Formula  Space group  Theory  Remark  Total spin moment [μB per formula unit]
CuGaTe3Zn  #20  HSE06 hybrid DFT  -  0.00
PON (phosphoryl nitride)  #24  r2SCAN meta-GGA  -  0.00
Ni4Pd5  #139  r2SCAN meta-GGA  -  4.93
Cd2O6PSb  #36  HSE06 hybrid DFT  -  0.00
Ge2SbTe5V  #156  rVV10  another spin order may be lower  2.05
Al3Hf2Sc  #74  r2SCAN meta-GGA  -  0.58
As10Ga8Mg3  #156  r2SCAN meta-GGA  -  0.00
Co10Ir5Rh  #21  r2SCAN meta-GGA  another spin order may be lower  24.08